DFT results

La2CoCrO6 [Fm-3m, No. 225]
functional: r²SCAN
volumetric mass density: 7.17 g/cc
ΔE vs. competing phases: 35 meV atom⁻¹
atomisation energy per atom: 6.15 eV per atom

Rb2PtS5 [P21/m]
functional: r2SCAN+rVV10
volumetric mass density: 4.43 g/cc
atomisation energy per atom: 3.66 eV per atom